Simulation summary

compound & symmetry & case & method & remark & result \\
\hline
P-4m2 Si3Ge(112) [diamond structure (110)] on Fm-3m KBr(100) & - & - & r²SCAN+rVV10 & - & work of interfacial separation 0.195 J/m2; d$_{min}$ (film–substrate) 3.28 angstrom; dipole potential step across the interface 0.564 eV \\
ZnBa$_2$ (110) & I4/mmm & 8.6 Å film & r²SCAN+SOC & doubtful: it includes the strain energy of another functional's geometry & γ$_{surf}$ 0.41 J/m2 \\